Calculations on a germanium substitutional on silicon in glassy O66.67Zr16.67Si16.67 (averaged over sites) with DFT-HSE06 (remark: this method failed its lab check; a learned potential made the glass; the carrier often lies away from the defect) yield a transition level above valence band (+1/0) of 0.73 eV and a transition level below conduction band (+1/0) of 4.83 eV.